With r²SCAN+rVV10, we obtain for NaBiMgBr6 [P-31c] a Bi 6s electron count per atom (filled states) of 2.0, a Bi 6s-band center vs. VBM (occupied states) of -9.19 eV, a Bi 6p electron count per atom (filled states) of 2.0, a Br 4p electron count per atom (filled states) of 5.5 and a Br 4p-band center vs. VBM (occupied states) of -1.47 eV.

Calculations on C10H22Cl4Cu2N2 [P2_1/c] with r²SCAN+rVV10 yield a C 2p electron count per atom (filled states) of 2.8, a C 2p-band center vs. VBM (occupied states) of -6.28 eV, a Cl 3p electron count per atom (filled states) of 5.6 and a Cl 3p-band center vs. VBM (occupied states) of -3.87 eV.

With r²SCAN+rVV10, we obtain for NH4Te2·NH3 [P1] a N 2p electron count per atom (filled states) of 4.3, a band center ε_2p − E_F of occupied N states of -8.09 eV, a H 1s electron count per atom (filled states) of 0.5, a band center ε_1s − E_F of occupied H states of -8.94 eV, a Te 5s electron count per atom (filled states) of 1.9 and a band center ε_5s − E_F of occupied Te states of -10.77 eV.

With DFT-r2SCAN, we obtain for Zn2GeSe4 [I-4] a Zn 3d electron count per atom (filled states) of 10, a Zn 3d-band center vs. VBM (occupied states) of -6.47 eV, a Ge 4s electron count per atom (filled states) of 1.3, a Ge 4s-band center vs. VBM (occupied states) of -9.63 eV, a Ge 4p electron count per atom (filled states) of 2.2 and a Se 4p electron count per atom (filled states) of 4.7.

Calculations on ScInF6 [R-3] with DFT-r2SCAN yield a F 2p electron count per atom (filled states) of 5.6 and a F 2p-band center vs. VBM (occupied states) of -1.02 eV.

With DFT-r2SCAN, we obtain for YScMo2 [P4mm] an Y 4d electron count per atom (filled states) of 2.2, a band center ε_4d − E_F of occupied Y states of -1.33 eV, a Sc 3d electron count per atom (filled states) of 1.7, a band center ε_3d − E_F of occupied Sc states of -1.29 eV, a Mo 4d electron count per atom (filled states) of 5.3 and a band center ε_4d − E_F of occupied Mo states of -2.02 eV.

With DFT-r2SCAN, we obtain for ScHfZrAl [Pmmm] an Al 3p electron count per atom (filled states) of 2.5 and a band center ε_3p − E_F of occupied Al states of -2.29 eV.

With DFT-r2SCAN, we obtain for neodymium sulfate hydroxide [P2_1/c] a Nd 5d electron count per atom (filled states) of 1.1, a Nd 5d-band center vs. VBM (occupied states) of -3.25 eV, a H 1s electron count per atom (filled states) of 0.3, a H 1s-band center vs. VBM (occupied states) of -4.64 eV, a S 3p electron count per atom (filled states) of 1.2 and a S 3p-band center vs. VBM (occupied states) of -6.08 eV.

Calculations on Ba4Pt2Bi5 [P2/m] with r²SCAN+rVV10 yield a Bi 6p electron count per atom (filled states) of 3.9 and a band center ε_6p − E_F of occupied Bi states of -2.19 eV.

Calculations on RbAg(HF2)2 [I222] with DFT-r2SCAN yield a Rb 4p electron count per atom (filled states) of 6.0, a Rb 4p-band center vs. VBM (occupied states) of -8.51 eV, an Ag 4d electron count per atom (filled states) of 10, an Ag 4d-band center vs. VBM (occupied states) of -0.90 eV, a H 1s electron count per atom (filled states) of 0.3 and a H 1s-band center vs. VBM (occupied states) of -7.12 eV.

Calculations on BaSr2Ge4 [Immm] with DFT-r2SCAN yield a Ba 5p electron count per atom (filled states) of 6.0, a band center ε_5p − E_F of occupied Ba states of -13.89 eV, a Ge 4s electron count per atom (filled states) of 1.5, a band center ε_4s − E_F of occupied Ge states of -8.50 eV, a Ge 4p electron count per atom (filled states) of 3.3 and a band center ε_4p − E_F of occupied Ge states of -2.58 eV.

Calculations on Nb14WPt [Cmmm] with DFT-r2SCAN yield a Nb 4d electron count per atom (filled states) of 4.2, a band center ε_4d − E_F of occupied Nb states of -1.78 eV, a W 5d electron count per atom (filled states) of 5.0, a band center ε_5d − E_F of occupied W states of -1.98 eV, a Pt 5d electron count per atom (filled states) of 8.7 and a band center ε_5d − E_F of occupied Pt states of -4.32 eV.

With DFT-r2SCAN, we obtain for PdPt2Te2 [P-1] a Pd 4d electron count per atom (filled states) of 9.3, a band center ε_4d − E_F of occupied Pd states of -3.34 eV, a Pt 5d electron count per atom (filled states) of 9.0, a band center ε_5d − E_F of occupied Pt states of -3.33 eV, a Te 5s electron count per atom (filled states) of 1.8 and a band center ε_5s − E_F of occupied Te states of -12.39 eV.

Calculations on Ba2MgRh2 [Immm] with DFT-r2SCAN yield a Ba 5p electron count per atom (filled states) of 6.0, a band center ε_5p − E_F of occupied Ba states of -13.59 eV, a Rh 4d electron count per atom (filled states) of 9.0 and a band center ε_4d − E_F of occupied Rh states of -1.62 eV.

With r²SCAN+rVV10, we obtain for CsTl2PbCl5 [Immm] a Cs 5p electron count per atom (filled states) of 6.0, a Cs 5p-band center vs. VBM (occupied states) of -7.86 eV, a Tl 6s electron count per atom (filled states) of 2.0, a Tl 6s-band center vs. VBM (occupied states) of -3.87 eV, a Tl 6p electron count per atom (filled states) of 0.7 and a Pb 6s electron count per atom (filled states) of 1.9.

Calculations on Hf2ZrC3 [P-3m1] with DFT-r2SCAN yield a Hf 5d electron count per atom (filled states) of 2.8, a Zr 4d electron count per atom (filled states) of 2.7, a C 2p electron count per atom (filled states) of 3.3 and a band center ε_2p − E_F of occupied C states of -2.75 eV.

Calculations on Y4PdTe2Se [P2/m] with r²SCAN+rVV10 yield a Te 5p electron count per atom (filled states) of 4.6, a band center ε_5p − E_F of occupied Te states of -4.06 eV, a Se 4p electron count per atom (filled states) of 4.6 and a band center ε_4p − E_F of occupied Se states of -4.90 eV.

Calculations on InNpI4 [C2/c] with r²SCAN+rVV10 yield an In 5s electron count per atom (filled states) of 2.0, an In 5s-band center vs. VBM (occupied states) of -3.00 eV, an In 5p electron count per atom (filled states) of 1.0, a Np 6d electron count per atom (filled states) of 1.9, a Np 5f electron count per atom (filled states) of 4.2 and a Np 5f-band center vs. VBM (occupied states) of -0.71 eV.

Calculations on Mg2PtSn2 [P-1] with DFT-r2SCAN yield a Pt 5d electron count per atom (filled states) of 9.2, a band center ε_5d − E_F of occupied Pt states of -3.74 eV, a Sn 5s electron count per atom (filled states) of 1.6, a band center ε_5s − E_F of occupied Sn states of -7.59 eV, a Sn 5p electron count per atom (filled states) of 3.3 and a band center ε_5p − E_F of occupied Sn states of -3.07 eV.

Calculations on Cd3NpO6 [R-3] with r²SCAN+U yield an O 2p electron count per atom (filled states) of 4.9 and an O 2p-band center vs. VBM (occupied states) of -2.01 eV.

Calculations on TiRhPtCu [F-43m] with DFT-r2SCAN yield a Ti 3d electron count per atom (filled states) of 2.7, a band center ε_3d − E_F of occupied Ti states of -3.10 eV, a Rh 4d electron count per atom (filled states) of 8.4, a band center ε_4d − E_F of occupied Rh states of -3.00 eV, a Pt 5d electron count per atom (filled states) of 9.0 and a band center ε_5d − E_F of occupied Pt states of -4.33 eV.

Calculations on RhPd2Be3 [P4/mmm] with DFT-r2SCAN yield a Rh 4d electron count per atom (filled states) of 8.3, a band center ε_4d − E_F of occupied Rh states of -2.88 eV, a Pd 4d electron count per atom (filled states) of 9.2 and a band center ε_4d − E_F of occupied Pd states of -3.86 eV.

Calculations on YScNi2Bi2 [Pm] with DFT-r2SCAN yield a Bi 6s electron count per atom (filled states) of 1.6, a Bi 6s-band center vs. VBM (occupied states) of -11.64 eV, a Bi 6p electron count per atom (filled states) of 3.8 and a Bi 6p-band center vs. VBM (occupied states) of -3.40 eV.

Calculations on CrV2Te4 [C2/m] with DFT-r2SCAN yield a Te 5p electron count per atom (filled states) of 4.5 and a band center ε_5p − E_F of occupied Te states of -3.18 eV.